DFT results

We ran GGA-PBEsol on SrMgPt2Si2 [P-3m1] and found that its average DOS within approximately ±0.2 eV of the Fermi level is 0.383 states/eV per atom.

We ran HSE06 on the (100) surface of Cs2SCl4Br2 [I4/mmm] (11.1 Å film) and found that its surface electron affinity is 3.87 eV.

We ran GGA-PBEsol on Y$_{6}$Ag$_{4}$AlGa [C2/m] (+2.4% biaxial strain in the (010) plane) and found that its average volume per atom is 23.5 Å3/atom.

We ran r²SCAN on SrAg$_{2}$Al$_{5}$ [Immm] and found that its unscreened plasma energy ħω_pl is 5.4 eV, its root mean square electron velocity on the Fermi surface is 0.93 ×10⁶ m/s, its electronic density of states N(E$_{F}$) for both spin directions is 0.25 per eV per atom, its electron-phonon coupling strength is 0.34, its transport electron-phonon coupling constant is 0.33 and its phonon energy at which the cumulative transport electron-phonon coupling reaches half its total is 18 meV.

When molybdenum-site chromium in SrMo$_{6}$Se$_{8}$ [R$\bar{3}$] (1 in 12) is calculated with HSE06 (remark: doubtful: it includes the strain energy of another functional's geometry), the energy of substitution is 1.26 eV.

When C$_{13}$H$_{11}$NO$_{4}$ [P$\bar{1}$] is calculated with r2SCAN+rVV10, the hull distance is 227 meV per atom, the cohesive energy per atom is 5.17 eV per atom and the crystal density is 1.53 g/cc.

When ScNi$_{2}$Ga$_{3}$ [P6/mmm] is calculated with r²SCAN, the average volume per atom is 14.5 Å3/atom.

When BaSrFe4O8 [Cmc21] is calculated with r²SCAN, the Néel temperature is 910 K, the T$_{MF}$ is 1560 K and the Θ$_{CW}$ is -1490 K.

When ZrNbB4 [P6/mmm] is calculated with isotropic Eliashberg theory in PBEsol, the superconducting T$_{c}$ within the isotropic approximation to Eliashberg theory is 0.1 K.

We ran r2SCAN+rVV10 on La3SnO [P-1] and found that its C$_{45}$ is 5.5 GPa, its C$_{46}$ is 3.6 GPa and its C$_{56}$ is -6.8 GPa.

We ran r²SCAN on ordered Ba$_{2}$Sn$_{0.5}$Ge$_{0.5}$ [C2/c] and found that its Ba 5d PDOS at E$_{F}$ (states/eV/Ba atom) is 0.30, its Sn 5s PDOS at E$_{F}$ (states/eV/Sn atom) is 0.011, its Sn 5p PDOS at E$_{F}$ (states/eV/Sn atom) is 0.25, its Ge 4s PDOS at E$_{F}$ (states/eV/Ge atom) is 0.010 and its Ge 4p PDOS at E$_{F}$ (states/eV/Ge atom) is 0.35.

We ran r2SCAN+rVV10 on Bi2SnS4 [Pnma] and found that its K$_{0}$ is 37 GPa.

We ran r2SCAN+D3(BJ) on a Sc$_{2}$ZrO(10$\bar{1}$0) slab [P6$_{3}$/mmc] (5.4 Å film) (remark: doubtful: the average over energy may be far from the value at the Fermi level itself, and can even change the other way) and found that its average DOS within approximately ±0.2 eV of the Fermi level is 1.002 states/eV per atom.

When Tb$_{2}$Rh$_{4}$Ga$_{3}$ [Cmce] is calculated with r²SCAN, the electrical resistivity due to phonon scattering at 300 K along the least resistive direction is 32.63 μΩ cm.

When P4/nmm LaOF(001) on P-43m Cu3NbSe4(100) is calculated with r2SCAN+rVV10, the shortest nearest-neighbor distance across the interface is 1.95 Å.

We ran SevenNet-l3i5 (machine-learned potential) on NaUO$_{3}$ [Pm$\bar{3}$m] and found that its K$_{0}$ is 120 GPa.

When MnScGaS$_{4}$ [Pnma] is calculated with r²SCAN, the C$_{44}$ is 35.5 GPa, the C$_{55}$ is 34.3 GPa and the C$_{66}$ is 31.6 GPa.

When ZrTiCoIr [F$\bar{4}$3m] is calculated with r²SCAN, the occupation n_5d per Ir atom is 7.9 and the occupied Ir 5d band center relative to the Fermi level is -3.86 eV.

We ran r²SCAN on sulvanite Cu$_{3}$NbS$_{4}$ and found that its maximum Pockels coefficient r$_{max}$ is 0.84 pm/V, its (n³r)_max is 12.8 pm/V, its max. EO figure of merit n³r/ε$_{r}$ (ε$_{r}$ parallel to the field) is 1.99 pm/V and its refractive index is 2.475.

When Sb$_{2}$S$_{2}$Te [C2/m] is calculated with HSE06+D3(BJ), the theoretical E$_{g}$ is 1.28 eV.

We ran r2SCAN+rVV10 on a rhombohedral NaHoS$_{2}$(0001)/wurtzite-stannite Cu$_{2}$CdSiSe$_{4}$(010) stack and found that its interface separation energy is 0.32 J m⁻², its shortest nearest-neighbor distance across the interface is 3.01 Å and its interfacial dipole is -0.90 eV.

When an Ag$_{2}$GeTe$_{3}$(010) slab [Cc] (13.3 Å film) is calculated with HSE06, the surface formation energy is 0.25 J m⁻².

When I-42m Zr3GeO8(001) on Fm-3m SrSe(100) is calculated with r2SCAN+rVV10, the interface separation energy is 0.55 J m⁻², the shortest nearest-neighbor distance across the interface is 2.52 Å and the interfacial dipole is 0.82 eV.

We ran PET-OMat-S (machine-learned potential) on ZrTa$_{2}$C [Cmmm] (+2% biaxial strain in the (001) plane) and found that its lowest ω$_{opt}$(Γ) (< 0 if imaginary) is 120.9 1/cm.

When lanthanum-site magnesium in Ba$_{2}$LaTaO$_{6}$ [C2/m] is calculated with r2SCAN with HSE06 band edges, the zero-phonon line for electron capture in charge state 0 is 3.96 eV, the lattice relaxation energy for electron capture by the 0 charge state is 1.22 eV, the mean phonon energy E$_{ph}$ for capture of an electron by the 0 charge state is 44 meV, the lower-bound Huang-Rhys factor for capture of an electron by the defect with charge 0 is 27.6, the classical barrier for nonradiative electron capture in the 0 charge state is 1.52 eV and the PL band maximum ħω_max for radiative capture of a CBM electron in charge state 0 is 2.73 eV.

We ran HSE06 on an isolated sheet of TaMoSe$_{4}$ and found that its average DOS within approximately ±0.4 eV of the Fermi level is 0.349 states/eV per atom.

We ran HSE06 on Cs$_{3}$CuSiPoTe$_{3}$ [P2$_{1}$2$_{1}$2$_{1}$] and found that its heat of formation is -0.74 eV per atom.

We ran HSE06 on CsIn$_{5}$S$_{8}$ [C2/m] and found that its theoretical E$_{g}$ is 2.32 eV.

When melt-quenched amorphous Ta$_{0.5}$Hf$_{0.35}$Nb$_{0.15}$O$_{2.325}$ is calculated with r2SCAN+rVV10 (remark: a learned potential made the glass), the mass per unit volume is 7.805 g/cc, the elastic modulus (E) is 119.115 GPa, the average number of nearest neighbors per cation is 6.033, the mean nearest-neighbour bond distance is 2.025 Å and the energy of formation from the elements is -3.223 eV per atom.

We ran GGA-PBEsol on Zr$_{2}$Zn [C2/m] and found that its heat of formation is -0.18 eV per atom.

When Cs$_{3}$La$_{3}$S$_{3}$Te$_{2}$Se [Cm] is calculated with HISS, the theoretical lowest direct band-gap energy E$_{dir}$ is 3.090 eV, the direction-averaged hole mass m$_{h}$ (harmonic mean) is 0.682 m_0, the shear modulus (VRH average) is 19.20 GPa, the Young's modulus E in the Hill approximation is 48.43 GPa, the Voigt-Reuss-Hill Poisson ratio ν$_{VRH}$ is 0.261 and the speed of sound (longitudinal, polycrystalline) is 3.546 km/s.

We ran r2SCAN with HSE06 band edges on interstitial magnesium in Mg$_{2}$PN$_{3}$ [Cmc2$_{1}$] (in the growth that favours it most) and found that its defect formation energy at the valence band maximum (q = +2) is -0.01 eV and its defect formation energy at the valence band maximum (q = +1) is 4.25 eV.